First-principles data

crystal  space group  theory  remark  result
C₃CrNbVW  Pm  DFT-HSE06  -  unit-cell volume (14 atoms) 145.1 Å³; volume per atom 10.36 Å³
BiO₄W  P2₁/c  r2SCAN+U  -  unit-cell volume 328.6 Å³; number of atoms in the cell 24
Cu2ZnGeTe4  I-4  revM06  -  unit-cell volume (Z = 2) 442.1 Å³
BaMg  Pm3̄m  DFT-r2SCAN  -  unit-cell volume 84.06 Å³; number of formula units Z 1
Ba₂Cr₂CsF₁₁  I4/mmm  r2SCAN+U  -  unit-cell volume 551.4 Å³; number of formula units Z 2; volume per atom 17.23 Å³
Ca₂N₂Ni  I4/mmm  r2SCAN+rVV10  -  unit-cell volume (Z = 2) 151.1 Å³
AlHf₄Ni  I422  DFT-PBEsol  -  unit-cell volume (12 atoms) 221.0 Å³; volume per atom 18.42 Å³
SrEr2Te4  Pnma  r2SCAN+rVV10  -  unit-cell volume 933.0 Å³; number of formula units Z 4
ordered Mg₀.₅Cd₀.₅S  Pmn2₁  DFT-PBEsol  -  unit-cell volume (8 atoms) 189.0 Å³
ordered Zr₀.₅Ti₀.₅Si  Pmc2₁  DFT-PBE  -  unit-cell volume 131.5 Å³; number of atoms in the cell 8; volume per atom 16.44 Å³
AlBP₂  P4̄m2  DFT-PBE  -  unit-cell volume 64.06 Å³; number of formula units Z 1
CuDySi₂Zn  I4̄m2  DFT-r2SCAN  -  unit-cell volume (10 atoms) 161.6 Å³; volume per atom 16.16 Å³
AlAuO₄Zn  R3m  DFT-PBEsol  -  unit-cell volume (hexagonal axes) 238.1 Å³; number of atoms in the cell 21
ScNb2C3  P-3m1  DFT-r2SCAN  -  unit-cell volume 69.54 Å³; number of formula units Z 1
Cu4Au3Al2  P-1  DFT-r2SCAN  -  unit-cell volume 127.1 Å³; number of atoms in the cell 9
FeMnTi₂  Fm3̄m  DFT (LDA)  doubtful  unit-cell volume 193.8 Å³; number of formula units Z 4
NaLiSeS  P3m1  PET-OMat-S (machine-learned potential)  -  unit-cell volume (8 atoms) 170.8 Å³
CuAl2-type AuPb₂  -  EAM (force field)  doubtful: it relaxed to a cell whose proportions differ from the given one's by over 8%  unit-cell volume 316.1 Å³; number of atoms in the cell 12
Al₅RhRu₄  P4/mmm  DFT-PBEsol  -  unit-cell volume (10 atoms) 131.6 Å³
Hg3ZnSTeSe2  Amm2  vdW-DF2  -  unit-cell volume (16 atoms) 518.4 Å³; volume per atom 32.40 Å³
GaRhZr  P6̄m2  SevenNet-l3i5 (machine-learned potential)  -  unit-cell volume (Z = 1) 52.57 Å³
CrLi₂NbO₄  P6₃/mmc  DFT-r2SCAN  -  unit-cell volume 145.6 Å³; number of formula units Z 2; volume per atom 9.100 Å³
Cl₅InMg  Immm  SevenNet-l3i5 (machine-learned potential)  -  unit-cell volume (14 atoms) 396.8 Å³; volume per atom 28.34 Å³
Ru2P  Pnma  DFT-r2SCAN  -  unit-cell volume 157.7 Å³; number of atoms in the cell 12